Simulation summary

## Y-Pd-Ga compound Y3Pd2Ga (#123)
r²SCAN results
energy above hull: 57 meV/atom
cohesive energy: 4.71 eV/atom
states at Fermi level: 0.55 per eV per atom
unenhanced Sommerfeld coefficient: 7.80 mJ/(mol K²)
density: 6.94 g/cm³

## MnGeTe3 (#148)
r2SCAN+rVV10 results
energy above hull: 7 meV/atom
cohesive energy: 3.27 eV/atom
states at Fermi level: 0.36 per eV per atom
unenhanced Sommerfeld coefficient: 4.25 mJ/(mol K²)
density: 5.97 g/cm³
formation energy with spin-orbit coupling: -0.263 eV/atom

## U-Co compound UCo (#199)
r²SCAN results
energy above hull: 0.0 meV/atom
cohesive energy: 5.22 eV/atom
states at Fermi level: 0.84 per eV per atom
unenhanced Sommerfeld coefficient: 3.94 mJ/(mol K²)
density: 16.09 g/cm³
formation energy with spin-orbit coupling: -0.173 eV/atom
observed: density = 15.37 g/cm³ (body-centered cubic)

## potassium niobium arsenide K6NbAs4 (#186)
r2SCAN+rVV10 results
energy above hull: 21 meV/atom
cohesive energy: 2.85 eV/atom
states at Fermi level: 0.85 per eV per atom
unenhanced Sommerfeld coefficient: 22.0 mJ/(mol K²)
density: 2.77 g/cm³

## La-Ir-Zn compound La3Ir2Zn4 (#12)
r²SCAN results
energy above hull: 18 meV/atom
cohesive energy: 4.12 eV/atom
states at Fermi level: 0.63 per eV per atom
unenhanced Sommerfeld coefficient: 13.41 mJ/(mol K²)
density: 8.85 g/cm³
formation energy with spin-orbit coupling: -0.561 eV/atom

## In-Ga compound InGa6 (#125)
r²SCAN results
energy above hull: 75 meV/atom
cohesive energy: 2.70 eV/atom
states at Fermi level: 0.43 per eV per atom
unenhanced Sommerfeld coefficient: 7.14 mJ/(mol K²)
density: 6.46 g/cm³

## scandium manganese cobalt carbide ScMnCoC2 (#119)
r²SCAN results
energy above hull: 267 meV/atom
cohesive energy: 5.53 eV/atom
states at Fermi level: 0.47 per eV per atom
unenhanced Sommerfeld coefficient: 5.60 mJ/(mol K²)
density: 5.90 g/cm³

## NaPtTeO6 (#163)
r²SCAN results
energy above hull: 43 meV/atom
cohesive energy: 3.91 eV/atom
states at Fermi level: 0.46 per eV per atom
unenhanced Sommerfeld coefficient: 9.90 mJ/(mol K²)
density: 6.22 g/cm³
formation energy with spin-orbit coupling: -1.020 eV/atom

## barium rhodium titanium oxide Ba4RhTi3O12 (#156)
r²SCAN results
energy above hull: 0.0 meV/atom
cohesive energy: 6.11 eV/atom
states at Fermi level: 0.21 per eV per atom
unenhanced Sommerfeld coefficient: 9.8 mJ/(mol K²)
density: 6.18 g/cm³

## Ir2O2F3 (#15)
r²SCAN results
energy above hull: 0.0 meV/atom
cohesive energy: 4.52 eV/atom
states at Fermi level: 0.34 per eV per atom
unenhanced Sommerfeld coefficient: 5.60 mJ/(mol K²)
density: 9.91 g/cm³
formation energy with spin-orbit coupling: -1.323 eV/atom

## Ti-Ta-Ru compound TiTa2Ru3 (#123)
r²SCAN results
energy above hull: 53 meV/atom
cohesive energy: 7.10 eV/atom
states at Fermi level: 0.81 per eV per atom
unenhanced Sommerfeld coefficient: 11.46 mJ/(mol K²)
density: 12.94 g/cm³
formation energy with spin-orbit coupling: -0.521 eV/atom

## nickel ruthenium arsenide NiRu3As4 (#6)
r²SCAN results
energy above hull: 24 meV/atom
cohesive energy: 4.70 eV/atom
states at Fermi level: 0.31 per eV per atom
unenhanced Sommerfeld coefficient: 5.76 mJ/(mol K²)
density: 9.14 g/cm³

## Ba-Sr-Au compound BaSr2Au2 (#11)
r²SCAN results
energy above hull: 27 meV/atom
cohesive energy: 3.15 eV/atom
states at Fermi level: 0.64 per eV per atom
unenhanced Sommerfeld coefficient: 7.50 mJ/(mol K²)
density: 6.48 g/cm³
formation energy with spin-orbit coupling: -0.659 eV/atom

## scandium cobalt germanide Sc2CoGe2 (#12)
r²SCAN results
energy above hull: 12 meV/atom
cohesive energy: 4.87 eV/atom
states at Fermi level: 0.57 per eV per atom
unenhanced Sommerfeld coefficient: 6.70 mJ/(mol K²)
density: 5.75 g/cm³

## Pd-Ag-Ga compound Pd8AgGa2 (#12)
r²SCAN results
energy above hull: 60 meV/atom
cohesive energy: 4.08 eV/atom
states at Fermi level: 0.43 per eV per atom
unenhanced Sommerfeld coefficient: 11.0 mJ/(mol K²)
density: 10.94 g/cm³

## Ti-Mo-Pd compound Ti4MoPd (#123)
r²SCAN results
energy above hull: 60 meV/atom
cohesive energy: 4.97 eV/atom
states at Fermi level: 1.14 per eV per atom
unenhanced Sommerfeld coefficient: 16.20 mJ/(mol K²)
density: 6.81 g/cm³